Calculated properties

r2SCAN meta-GGA predicts that calcium platinum aluminum silicide (CaPt2AlSi) (space group No. 119) has a ρλ figure of merit along the worst transport axis of 21.9 ×10⁻¹⁶ Ω m².

r2SCAN meta-GGA gives intermetallic Dy3Os (space group No. 62) a ρλ figure of merit along the worst transport axis of 33.7 ×10⁻¹⁶ Ω m².

r2SCAN meta-GGA gives intermetallic Cu2AuSn (space group No. 40) a ρλ figure of merit along the worst transport axis of 13.4 ×10⁻¹⁶ Ω m².

r2SCAN meta-GGA predicts that intermetallic AgZn (space group No. 141) has a ρλ figure of merit along the worst transport axis of 16.6 ×10⁻¹⁶ Ω m².